DFT results

Compound	Space group	Case	Functional	Remark	Result
cubic Cu6CaO8	Fm-3m	-	DFT (r2SCAN)	-	magnetisation 0.12 T; spin polarisation at Fermi level 42 %
monoclinic IrTl2K2O6	C2/m	-	DFT (r2SCAN)	-	theoretical band gap 0.00 eV
SrW0.65Mo0.35O4	I41/a	random alloy	DFT (r2SCAN)	-	mixing energy 0.1 meV/atom; interaction parameter 0.002 eV per shared site; density 5.76 g/cm³; volume above Vegard's law 0.0 %
Y8CAs3Se4	R-3m	-	DFT (r2SCAN)	-	plasma frequency 3.87 eV; rms Fermi velocity 6.45 ×10⁵ m/s; resistivity times mean free path 22.1 ×10⁻¹⁶ Ω m²; lowest plasma frequency 3.58 eV; highest plasma frequency 4.00 eV; resistivity times mean free path along best axis 20.8 ×10⁻¹⁶ Ω m²
orthorhombic RuMg2H4	Cmcm	-	DFT (r2SCAN)	without LO-TO splitting	highest zone-center phonon frequency 1905 cm⁻¹
FeAgSb6	C2/m	-	hybrid DFT (HSE06)	-	sizes of the largest moments within atomic spheres (Fe) 2.16 μB
AlAs (110) (F-43m)/CuInSe2 (110) (I-42d)	-	-	r2SCAN+rVV10 with dielectric-dependent hybrid r2SCAN band edges	-	valence offset (film less substrate) -0.40 eV
monoclinic Ga4La2Ba6O15	Cc	-	r2SCAN, of the electrons alone, at long wavelengths	-	birefringence 0.010; refractive index 1.986